* Na2CdCl4 (space group Pbam, No. 55), p-type transport: HSE06 with spin–orbit coupling thermoelectric power at 600 K and a carrier density of 1e+18 cm⁻³ 815 μV/K, thermoelectric power at 600 K and a carrier density of 1e+19 cm⁻³ 617 μV/K, thermoelectric power at 600 K and a carrier density of 1e+20 cm⁻³ 419 μV/K, thermoelectric power at 600 K and a carrier density of 1e+21 cm⁻³ 221 μV/K
* Ti2MnCo5B2 (space group P4/mbm, No. 127): r²SCAN magnetic moment per atom 0.54 μB/atom
* barium digermanate (space group Cmce, No. 64): r²SCAN vibrational free energy at 50 K 70 meV/atom, vibrational free energy at 100 K 68 meV/atom, vibrational free energy at 200 K 60 meV/atom, vibrational free energy at 298 K 44 meV/atom, vibrational free energy at 600 K -40 meV/atom, vibrational free energy at 1000 K -207 meV/atom
* SiGe (space group Amm2): PBEsol theoretical bandgap 0.34 eV; vs experimental value: Si0.5Ge0.5 (alloy, amorphous): optical gap = 1.43 eV (film, hydrogenated a-Si,Ge:H, about 50 at.% Ge, magnetron sputtered, Tauc plot)
* La3IrSb (space group Pnma): r2SCAN+rVV10 nearest-neighbour La–Ir distance 2.85 angstrom, nearest-neighbour La–Sb distance 3.23 angstrom
* Nb3WS6 (space group P6322, No. 182): r²SCAN abs(m_spin) on W (SOC) 0.51 μB
* α-cristobalite gallium phosphate: HSE06 E_f -2.25 eV per atom; vs experimental value: GaPO4 (trigonal, P3121): formation enthalpy = -1413 kJ/mol
* Cs2Ge2S5 (space group C2/c, No. 15), 300 K: r2SCAN+rVV10 phonon thermal conductivity (κph) 0.37 W/m-K, isotopically pure lattice thermal conductivity 0.37 W/m-K, κph with boundary scattering for 100 nm grains 0.32 W/m-K, lattice contribution to the thermal diffusivity 0.30 mm²/s, CV 1.21 MJ/(m³ K), anharmonic linewidth/frequency (heat-capacity-weighted, %) 3.4
* Sr5O2(AsO4)2 (space group P21, No. 4): HSEsol theoretical bandgap 4.27 eV
* VW6O12 (space group R-3, No. 148): HSE06 theoretical bandgap 1.02 eV
* YNi4In8 (space group I4/mmm, No. 139): r²SCAN nearest-neighbour Ni–In distance 2.72 angstrom, nearest-neighbour Y–In distance 3.09 angstrom
* Cs (space group Fm-3m): optB86b-vdW lattice constant a 7.506 angstrom
* YAuOSe (space group Cmme, No. 67): r²SCAN conduction-band effective mass 0.82 m_e
* Sr3GeO (space group Pnma, No. 62): HSE06 theoretical largest Eg near the Fermi energy 0.736 eV, theoretical energy gap between occupied and unoccupied states 0.736 eV
* MgRh4Se8 (space group F-43m, No. 216): r²SCAN ε1 at 633 nm 12, imaginary part of the dielectric function at 633 nm 12
* (110) PbIn8O8 surface (space group Fm-3m, No. 225): PBEsol WF 4.50 eV
* UNi3 (space group P63/mmc): r²SCAN shear modulus μ 40 GPa, tensile modulus 112 GPa
* tetragonal RhTi2 (space group I4/mmm, no. 139), K dopant on a Ti site, site fraction 1/18: HSE06 substitutional energy 6.58 eV
* monoclinic bismuth scandate: r²SCAN bismuth 6s occupation number per atom 1.7, Bi 6s-band center vs. VBM (occupied states) -7.95 eV, bismuth 6p occupation number per atom 1.4, Bi 6p-band center vs. VBM (occupied states) -3.20 eV, scandium 3d occupation number per atom 1.2, Sc 3d-band center vs. VBM (occupied states) -2.65 eV
* silver tricyanomethanide (space group Ima2, No. 46): DD-RSH-CAM with spin-orbit coupling theoretical Eg^dir − Eg (DD-RSH-CAM) 0.10 eV
* tetragonal BaAl2Te4(100)/TiO2(110) [P42/mnm]: r2SCAN+rVV10 with HSE06 band edges VBO (BaAl2Te4 relative to TiO2) 2.60 eV, CBO (BaAl2Te4 relative to TiO2) 1.24 eV
* Zn3AlPS3 (space group Amm2, No. 38): r²SCAN ρ 3.68 g/cm³, E_compound − E_competing phases 4 meV/atom, atomization energy per atom 3.44 eV per atom
* KNa2As (space group R3m, No. 160), with the lattice vectors of KNa2P: SCAN theoretical Eg (direct) 0.310 eV
* Tl2V3O7 (space group Cm, No. 8): r2SCAN+U ρ 4.94 g/cm³, E_compound − E_competing phases 24 meV/atom
* pyrochlore scandium disilicate (space group Fd-3m, No. 227), point defect Zr_Sc: r2SCAN with HSE06 band edges 300 K emission peak width (FWHM) for capture of a VBM hole by the 0 charge state 0.60 eV
* FeRu (space group P4/mmm, No. 123): r²SCAN average interband contribution to Im(ε) in the 800–2500 nm range 58
* Mo4SiB (space group P4/mcc, No. 124): r²SCAN spectral width of the hyperbolic regime 0.00 eV, average interband contribution to Im(ε) in the 800–2500 nm range 44
* Li2MgCdBiSb (space group Pmm2), +1.8% shear strain between [001] and [100]: r2SCANh theoretical bandgap 1.20 eV
* magnesium thioaluminate (space group Imma, No. 74): r2SCAN, quasi-harmonic to first order r²SCAN orientation-averaged coefficient of linear thermal expansion at room temperature 6.4 ×10⁻⁶ K⁻¹, mean linear CTE (300–1000 K, r2SCAN) 7.5 ×10⁻⁶ K⁻¹, average Grüneisen parameter at room temperature (r2SCAN) 0.42, thermal pressure coefficient αK_T at room temperature calculated with r²SCAN 0.64 MPa/K
* RbMgAlS3 (space group Cmcm): r²SCAN theoretical bandgap 3.55 eV
* ReMoPAs3 (space group Cm, No. 8): HISS average volume per atom 15.6 A^3/atom
* Eu2Mg3H10 (space group C2/m, No. 12): r2SCAN shifted to the HSE06 gap index of refraction at 42° to the a-axis for a wavelength of 589 nm 2.28, refractive index (589 nm, 21° from c) 2.30, n (E ∥ b, λ = 589 nm) 2.32